DFT results

Within r2SCAN, NiAs-type nickel(II) telluride (space group P6$_3$/mmc, No. 194) is found to have a conventional cell volume of 73.02 Å³, a number of formula units Z of 2 and a volume per atom of 18.25 Å³. SrSn$_2$Te$_3$ (space group Immm, No. 71) was studied in r2SCAN+rVV10, where its cell volume (Z = 2) equals 405.6 Å³. Sc$_3$Se (space group Cmcm, No. 63) was studied in PET-OMAD-S (machine-learned potential), where its unit cell volume (Z = 4) equals 327.8 Å³. Sr2AlO4 (space group I4/mmm) was studied in PBEsol, where its unit cell volume equals 177.0 Å³ and its number of atoms in the cell equals 14.